Simulation summary

We ran r2SCAN on calcite-type YbBO₃ and found that its E(VB) − E(VB−1) in the spin channel of the valence-band maximum is 0.00 eV.
We ran r2SCAN on Na₃TeF (Pm-3m, no. 221) and found that its net magnetic moment μ is 0.00 Bohr magnetons per atom.